{"compound": "Cu3Ni4Ti2", "space_group": "P-3m1", "method": "DFT-r2SCAN", "formation enthalpy [eV/atom]": -0.2}
{"compound": "Sn2InPdNi2", "space_group": "Imma", "method": "PET-OMat-S (machine-learned potential)", "formation enthalpy [eV/atom]": -0.3}